Within DFT (PBEsol), Cd6TeS4Se in Cm is found to have a volume of the conventional unit cell (24 atoms) of 639.3 Å³.
Hf6Ga2C in P4/mmm was studied in DFT (r2SCAN), where its volume of the conventional unit cell equals 166.5 Å³, its number of formula units Z equals 1 and its volume per atom equals 18.50 Å³.